Calculated properties

Task: estimate the r²SCAN result for Ca8N5 (C2/m).
Answer: cell volume 536.1 Å³, number of atoms in the cell 26 and volume per atom 20.62 Å³

Q: What does r²SCAN give for M'-LuTaO4 (P2/c)?
A: The cell volume (Z = 2) is 143.5 Å³ and the volume per atom is 11.96 Å³.